1. antiperovskite Mn3InN (Pm-3m): r2SCAN meta-GGA interband imaginary permittivity ε″ at 3 eV 12, interband imaginary permittivity ε″ at 5 eV 7.9
2. Sc3RuAg2 (P4/mmm): r2SCAN meta-GGA interband imaginary permittivity ε″ at 3 eV 10, interband imaginary permittivity ε″ at 5 eV 7.6
3. Li2La2Ge3 (Cmcm): r2SCAN meta-GGA interband imaginary permittivity ε″ at 0.5 eV 34, interband imaginary permittivity ε″ at 0.75 eV 20, interband imaginary permittivity ε″ at 1 eV 14, interband imaginary permittivity ε″ at 1.25 eV 13, interband imaginary permittivity ε″ at 1.5 eV 15, interband imaginary permittivity ε″ at 2 eV 18
4. Co5PtS8 (F-43m): r2SCAN meta-GGA interband imaginary permittivity ε″ at 3 eV 10, interband imaginary permittivity ε″ at 5 eV 4.3
5. Mg3RuPd2In3 (P-62m): r2SCAN meta-GGA interband imaginary permittivity ε″ at 3 eV 9.7, interband imaginary permittivity ε″ at 5 eV 5.6
6. Ti2MoIn (P4/mmm): r2SCAN meta-GGA interband imaginary permittivity ε″ at 3 eV 24, interband imaginary permittivity ε″ at 5 eV 12
7. ScRuGa2 (Fm-3m): r2SCAN meta-GGA interband imaginary permittivity ε″ at 3 eV 9.6, interband imaginary permittivity ε″ at 5 eV 14
8. Ba2IrGa3 (P6_3/mmc): r2SCAN meta-GGA interband imaginary permittivity ε″ at 0.5 eV 42, interband imaginary permittivity ε″ at 0.75 eV 31, interband imaginary permittivity ε″ at 1 eV 26, interband imaginary permittivity ε″ at 1.25 eV 25, interband imaginary permittivity ε″ at 1.5 eV 19, interband imaginary permittivity ε″ at 2 eV 14
9. Hf5N4 (I4/m): r2SCAN meta-GGA interband imaginary permittivity ε″ at 0.5 eV 61, interband imaginary permittivity ε″ at 0.75 eV 49, interband imaginary permittivity ε″ at 1 eV 35, interband imaginary permittivity ε″ at 1.25 eV 31, interband imaginary permittivity ε″ at 1.5 eV 25, interband imaginary permittivity ε″ at 2 eV 27
10. PtGeTe (Pmn2_1): r2SCAN meta-GGA interband imaginary permittivity ε″ at 0.5 eV 1.2, interband imaginary permittivity ε″ at 0.75 eV 3.7, interband imaginary permittivity ε″ at 1 eV 6.8, interband imaginary permittivity ε″ at 1.25 eV 11, interband imaginary permittivity ε″ at 1.5 eV 19, interband imaginary permittivity ε″ at 2 eV 26
11. ZrRhZn2 (Pmmn): r2SCAN meta-GGA interband imaginary permittivity ε″ at 3 eV 14, interband imaginary permittivity ε″ at 5 eV 12
12. Ni6Ge2H (Fm-3m): r2SCAN meta-GGA interband imaginary permittivity ε″ at 3 eV 8.3, interband imaginary permittivity ε″ at 5 eV 8.5
13. Hf3Rh4Ge2Si2 (Immm): r2SCAN meta-GGA interband imaginary permittivity ε″ at 3 eV 14, interband imaginary permittivity ε″ at 5 eV 9.1
14. Ta4W3 (Cm): r2SCAN meta-GGA interband imaginary permittivity ε″ at 0.5 eV 82, interband imaginary permittivity ε″ at 0.75 eV 57, interband imaginary permittivity ε″ at 1 eV 28, interband imaginary permittivity ε″ at 1.25 eV 20, interband imaginary permittivity ε″ at 1.5 eV 18, interband imaginary permittivity ε″ at 2 eV 20
15. Pt7ZnBi2P2 (I4/mmm): r2SCAN meta-GGA interband imaginary permittivity ε″ at 3 eV 12, interband imaginary permittivity ε″ at 5 eV 6.0
16. In2BiSb (P-4m2): r2SCAN+rVV10 interband imaginary permittivity ε″ at 0.5 eV 4.5, interband imaginary permittivity ε″ at 0.75 eV 5.0, interband imaginary permittivity ε″ at 1 eV 6.7, interband imaginary permittivity ε″ at 1.25 eV 15, interband imaginary permittivity ε″ at 1.5 eV 20, interband imaginary permittivity ε″ at 2 eV 13
17. Ni3AlSi2 (P-3m1): r2SCAN meta-GGA interband imaginary permittivity ε″ at 3 eV 10, interband imaginary permittivity ε″ at 5 eV 9.4
18. Hf4AgAuN2 (Amm2): r2SCAN meta-GGA interband imaginary permittivity ε″ at 3 eV 10, interband imaginary permittivity ε″ at 5 eV 6.6
19. VMoRu2 (P4/mmm): r2SCAN meta-GGA interband imaginary permittivity ε″ at 3 eV 35, interband imaginary permittivity ε″ at 5 eV 12
20. SrIr2 (Fd-3m): r2SCAN meta-GGA interband imaginary permittivity ε″ at 3 eV 11, interband imaginary permittivity ε″ at 5 eV 7.1
21. SrLaSn2 (P4/mmm): r2SCAN meta-GGA interband imaginary permittivity ε″ at 0.5 eV 18, interband imaginary permittivity ε″ at 0.75 eV 12, interband imaginary permittivity ε″ at 1 eV 18, interband imaginary permittivity ε″ at 1.25 eV 20, interband imaginary permittivity ε″ at 1.5 eV 21, interband imaginary permittivity ε″ at 2 eV 16
22. Ca3Au8In (R3m): r2SCAN meta-GGA interband imaginary permittivity ε″ at 3 eV 8.0, interband imaginary permittivity ε″ at 5 eV 5.0
23. Y2Co3Ru (R-3m): r2SCAN meta-GGA interband imaginary permittivity ε″ at 3 eV 16, interband imaginary permittivity ε″ at 5 eV 7.3
24. Rh2Te (P-62m): r2SCAN meta-GGA interband imaginary permittivity ε″ at 3 eV 14, interband imaginary permittivity ε″ at 5 eV 7.8